Calculated properties

hcp Ni (P63/mmc), +1.5% uniaxial strain along [0001] by PBEsol+DMFT → γ<sub>el</sub> 26.70 mJ/(mol K²) [measured: unstrained Ni (fcc, Fm-3m): Sommerfeld coefficient = 7.28 mJ/(mol K²) (specific heat)]
NiW<sub>3</sub>B<sub>4</sub> (Cm, No. 8) by PBEsol+DMFT → γ<sub>el</sub> 7.048 mJ/(mol K²)
CoNiCu(100) slab (P4/nmm, No. 129), d<sub>slab</sub> = 3.7 Å by PBEsol+DMFT → γ<sub>el</sub> 59.46 mJ/(mol K²)
La3IrNi2Zn3 (P-62m) by PBEsol+DMFT → γ<sub>el</sub> 11.511 mJ/(mol K²)
ZrNb<sub>2</sub>N (P4/nmm, No. 129) by PBEsol+DMFT → γ<sub>el</sub> 5.612 mJ/(mol K²)
W<sub>2</sub>CoPt(100) slab (I4/mmm, No. 139), d<sub>slab</sub> = 3.8 Å by PBEsol+DMFT → γ<sub>el</sub> 10.492 mJ/(mol K²)
YRh2B2C (I4/mmm) by PBEsol+DMFT → γ<sub>el</sub> 4.308 mJ/(mol K²)
CrIr<sub>2</sub> (C2/m, No. 12) by PBEsol+DMFT → γ<sub>el</sub> 9.708 mJ/(mol K²)